Calculated properties

the strontium rhodium arsenide SrRh4As12 in Im-3 was studied in DFT (r2SCAN), where its E_hull equals 47 meV atom⁻¹, its cohesive energy equals 3.97 eV/atom, its N(EF) equals 0.54 per eV per atom, its bare Sommerfeld coefficient equals 21.6 mJ/(mol K²) and its ρ equals 7.29 g/cm3.
Within DFT (r2SCAN), intermetallic Hf3Zr2Bi2 in C2/m is found to have an E_hull of 75 meV atom⁻¹, a cohesive energy of 5.22 eV/atom, a N(EF) of 0.67 per eV per atom, a bare Sommerfeld coefficient of 11.13 mJ/(mol K²), a ρ of 11.42 g/cm3 and a formation enthalpy with spin-orbit coupling of -0.191 eV/atom.
intermetallic RhIr in I41/amd was studied in DFT (r2SCAN), where its E_hull equals 0.0 meV atom⁻¹, its cohesive energy equals 6.31 eV/atom, its N(EF) equals 1.00 per eV per atom, its bare Sommerfeld coefficient equals 4.72 mJ/(mol K²), its ρ equals 17.59 g/cm3 and its formation enthalpy with spin-orbit coupling equals -0.043 eV/atom.
Within r2SCAN+rVV10, Ba7SbS5 in Cmcm is found to have an E_hull of 27 meV atom⁻¹, a cohesive energy of 4.71 eV/atom, a N(EF) of 0.18 per eV per atom, a bare Sommerfeld coefficient of 5.7 mJ/(mol K²), a ρ of 4.47 g/cm3 and a formation enthalpy with spin-orbit coupling of -2.116 eV/atom.
the niobium germanide NbGe in P213 was studied in DFT (r2SCAN), where its E_hull equals 69 meV atom⁻¹, its cohesive energy equals 5.54 eV/atom, its N(EF) equals 0.38 per eV per atom, its bare Sommerfeld coefficient equals 1.80 mJ/(mol K²) and its ρ equals 8.12 g/cm3.
Ca2LaMn2O7 in Cmcm was studied in DFT (r2SCAN), where its E_hull equals 2 meV atom⁻¹, its cohesive energy equals 5.78 eV/atom, its N(EF) equals 0.05 per eV per atom, its bare Sommerfeld coefficient equals 1.6 mJ/(mol K²) and its ρ equals 5.18 g/cm3.
Within DFT (r2SCAN), the platinum antimonide Pt2Sb in Aea2 is found to have an E_hull of 5 meV atom⁻¹, a cohesive energy of 4.97 eV/atom, a N(EF) of 0.47 per eV per atom, a bare Sommerfeld coefficient of 3.36 mJ/(mol K²), a ρ of 15.02 g/cm3 and a formation enthalpy with spin-orbit coupling of -0.291 eV/atom.
Within DFT (r2SCAN), intermetallic MgIr4Ga3 in R-3m is found to have an E_hull of 0.0 meV atom⁻¹, a cohesive energy of 5.37 eV/atom, a N(EF) of 0.14 per eV per atom, a bare Sommerfeld coefficient of 2.64 mJ/(mol K²), a ρ of 14.95 g/cm3 and a formation enthalpy with spin-orbit coupling of -0.504 eV/atom.
intermetallic CoIr in Pmmn was studied in DFT (r2SCAN), where its E_hull equals 29 meV atom⁻¹, its cohesive energy equals 5.90 eV/atom, its N(EF) equals 0.79 per eV per atom, its bare Sommerfeld coefficient equals 3.72 mJ/(mol K²), its ρ equals 16.28 g/cm3 and its formation enthalpy with spin-orbit coupling equals 0.022 eV/atom.
the palladium indium antimonide Pd3InSb2 in P21/m was studied in DFT (r2SCAN), where its E_hull equals 58 meV atom⁻¹, its cohesive energy equals 3.73 eV/atom, its N(EF) equals 0.32 per eV per atom, its bare Sommerfeld coefficient equals 4.50 mJ/(mol K²), its ρ equals 9.56 g/cm3 and its formation enthalpy with spin-orbit coupling equals -0.427 eV/atom.
Within DFT (r2SCAN), intermetallic GdCo3Ga2 in P6/mmm is found to have an E_hull of 81 meV atom⁻¹, a cohesive energy of 4.27 eV/atom, a N(EF) of 0.66 per eV per atom, a bare Sommerfeld coefficient of 9.24 mJ/(mol K²) and a ρ of 8.76 g/cm3.
ordered NiSb0.5As0.5 in Pbcm was studied in DFT (r2SCAN), where its E_hull equals 23 meV atom⁻¹, its cohesive energy equals 3.93 eV/atom, its N(EF) equals 0.46 per eV per atom, its bare Sommerfeld coefficient equals 2.18 mJ/(mol K²), its ρ equals 8.35 g/cm3 and its formation enthalpy with spin-orbit coupling equals -0.252 eV/atom.
Within DFT (r2SCAN), the strontium copper silver germanide Sr2Cu3AgGe4 in P-4m2 is found to have an E_hull of 63 meV atom⁻¹, a cohesive energy of 3.70 eV/atom, a N(EF) of 0.39 per eV per atom, a bare Sommerfeld coefficient of 9.2 mJ/(mol K²) and a ρ of 6.62 g/cm3.
Ba4SbI3 in P2/c was studied in r2SCAN+rVV10, where its E_hull equals 3 meV atom⁻¹, its cohesive energy equals 3.65 eV/atom, its N(EF) equals 0.49 per eV per atom, its bare Sommerfeld coefficient equals 9.20 mJ/(mol K²), its ρ equals 5.11 g/cm3 and its formation enthalpy with spin-orbit coupling equals -1.630 eV/atom.
Within DFT (r2SCAN), intermetallic FeRh4CuIn2 in P4/mmm is found to have an E_hull of 24 meV atom⁻¹, a cohesive energy of 4.70 eV/atom, a N(EF) of 0.31 per eV per atom, a bare Sommerfeld coefficient of 5.84 mJ/(mol K²) and a ρ of 10.69 g/cm3.
Within DFT (r2SCAN), intermetallic CaMgAg in Pnma is found to have an E_hull of 0.0 meV atom⁻¹, a cohesive energy of 2.49 eV/atom, a N(EF) of 0.50 per eV per atom, a bare Sommerfeld coefficient of 3.51 mJ/(mol K²) and a ρ of 3.84 g/cm3.
Within r2SCAN+U, the calcium copper ruthenium oxide Ca2CuRuO6 in C2 is found to have an E_hull of 56 meV atom⁻¹, a N(EF) of 0.08 per eV per atom, a bare Sommerfeld coefficient of 1.8 mJ/(mol K²) and a ρ of 5.06 g/cm3.
Within DFT (r2SCAN), intermetallic Sc2CoRh in P4/mmm is found to have an E_hull of 3 meV atom⁻¹, a cohesive energy of 5.24 eV/atom, a N(EF) of 0.27 per eV per atom, a bare Sommerfeld coefficient of 2.52 mJ/(mol K²) and a ρ of 6.48 g/cm3.
Ba2CuPoO6 in Fm-3m was studied in DFT (r2SCAN), where its E_hull equals 0.0 meV atom⁻¹, its cohesive energy equals 4.52 eV/atom, its N(EF) equals 0.07 per eV per atom, its bare Sommerfeld coefficient equals 1.7 mJ/(mol K²), its ρ equals 7.59 g/cm3 and its formation enthalpy with spin-orbit coupling equals -1.735 eV/atom.
Within DFT (r2SCAN), intermetallic La2CoAgGa in P21/m is found to have an E_hull of 89 meV atom⁻¹, a cohesive energy of 3.95 eV/atom, a N(EF) of 0.76 per eV per atom, a bare Sommerfeld coefficient of 9.00 mJ/(mol K²) and a ρ of 6.98 g/cm3.
Y2PdTe in Cmcm was studied in r2SCAN+rVV10, where its E_hull equals 39 meV atom⁻¹, its cohesive energy equals 5.11 eV/atom, its N(EF) equals 0.71 per eV per atom, its bare Sommerfeld coefficient equals 6.72 mJ/(mol K²), its ρ equals 6.66 g/cm3 and its formation enthalpy with spin-orbit coupling equals -1.198 eV/atom.
Within DFT (r2SCAN), Y3Mg3Zn8 in Immm is found to have an E_hull of 16 meV atom⁻¹, a cohesive energy of 2.42 eV/atom, a N(EF) of 0.49 per eV per atom, a bare Sommerfeld coefficient of 16.2 mJ/(mol K²) and a ρ of 5.35 g/cm3.
Within DFT (r2SCAN), ZrCo4Sn in F-43m is found to have an E_hull of 103 meV atom⁻¹, a cohesive energy of 4.80 eV/atom, a N(EF) of 1.08 per eV per atom, a bare Sommerfeld coefficient of 15.30 mJ/(mol K²), a ρ of 8.86 g/cm3 and a formation enthalpy with spin-orbit coupling of -0.161 eV/atom.
Within DFT (r2SCAN), the zirconium germanide Zr3Ge in P42/n is found to have an E_hull of 8 meV atom⁻¹, a cohesive energy of 5.83 eV/atom, a N(EF) of 0.99 per eV per atom, a bare Sommerfeld coefficient of 9.36 mJ/(mol K²) and a ρ of 6.81 g/cm3.
TiGeTe in P4/nmm was studied in r2SCAN+rVV10, where its E_hull equals 0.0 meV atom⁻¹, its cohesive energy equals 4.47 eV/atom, its N(EF) equals 0.25 per eV per atom, its bare Sommerfeld coefficient equals 1.77 mJ/(mol K²), its ρ equals 6.62 g/cm3 and its formation enthalpy with spin-orbit coupling equals -0.643 eV/atom.
Within DFT (r2SCAN), intermetallic Sc5RhIr4 in P4/mmm is found to have an E_hull of 5 meV atom⁻¹, a cohesive energy of 6.52 eV/atom, a N(EF) of 0.21 per eV per atom, a bare Sommerfeld coefficient of 4.9 mJ/(mol K²), a ρ of 11 g/cm3 and a formation enthalpy with spin-orbit coupling of -1.096 eV/atom.
Within DFT (r2SCAN), intermetallic LaScZnAl in F-43m is found to have an E_hull of 96 meV atom⁻¹, a cohesive energy of 3.60 eV/atom, a N(EF) of 0.68 per eV per atom, a bare Sommerfeld coefficient of 6.40 mJ/(mol K²) and a ρ of 4.94 g/cm3.
Within DFT (r2SCAN), Ca6Ag5Sb in Immm is found to have an E_hull of 52 meV atom⁻¹, a cohesive energy of 2.90 eV/atom, a N(EF) of 0.44 per eV per atom, a bare Sommerfeld coefficient of 12.6 mJ/(mol K²), a ρ of 4.87 g/cm3 and a formation enthalpy with spin-orbit coupling of -0.447 eV/atom.
the yttrium cobalt antimonide Y2CoSb in P21/m was studied in DFT (r2SCAN), where its E_hull equals 126 meV atom⁻¹, its cohesive energy equals 4.53 eV/atom, its N(EF) equals 0.58 per eV per atom, its bare Sommerfeld coefficient equals 5.48 mJ/(mol K²), its ρ equals 6.11 g/cm3 and its formation enthalpy with spin-orbit coupling equals -0.650 eV/atom.
intermetallic Hf3CoRh2 in P4/mmm was studied in DFT (r2SCAN), where its E_hull equals 36 meV atom⁻¹, its cohesive energy equals 6.51 eV/atom, its N(EF) equals 0.60 per eV per atom, its bare Sommerfeld coefficient equals 8.46 mJ/(mol K²), its ρ equals 13.16 g/cm3 and its formation enthalpy with spin-orbit coupling equals -0.740 eV/atom.
Within DFT (r2SCAN), Pd2Pt3Cu in C2/c is found to have an E_hull of 21 meV atom⁻¹, a cohesive energy of 4.93 eV/atom, a N(EF) of 1.29 per eV per atom, a bare Sommerfeld coefficient of 18.24 mJ/(mol K²), a ρ of 16.35 g/cm3 and a formation enthalpy with spin-orbit coupling of -0.079 eV/atom.
Within DFT (r2SCAN), intermetallic MgNi2Ga2 in P4/mbm is found to have an E_hull of 70 meV atom⁻¹, a cohesive energy of 3.66 eV/atom, a N(EF) of 0.28 per eV per atom, a bare Sommerfeld coefficient of 3.30 mJ/(mol K²) and a ρ of 6.93 g/cm3.